Simulation summary

When Hg6Cd2ZrTi7O24 in R3 is calculated with r2SCANh, the unit cell volume (hexagonal axes) is 1394 Å³ and the number of formula units Z is 3.
When potassium tantalate in Cmmm is calculated with DFT-HSE06, the cell volume (20 atoms) is 267.8 Å³ and the volume per atom is 13.39 Å³.
When ordered In₀.₅Ga₀.₅S in P6̄m2 is calculated with PBE+D3(BJ), the volume of the unit cell is 190.1 Å³, the number of atoms in the cell is 8 and the volume per atom is 23.76 Å³.
We ran rVV10 on C₁₀H₆Br₂N₂O₄ in P1̄ and found that its unit-cell volume is 291.9 Å³, its number of formula units Z is 1 and its volume per atom is 12.16 Å³.